| Formula | Theory | Result |
|---|---|---|
| B1 CTa | WC | unit cell volume (8 atoms) 88.09 Å³ |
| zinc-blende InP | r²SCAN | unit cell volume (Z = 4) 205.9 Å³; volume per atom 25.74 Å³ |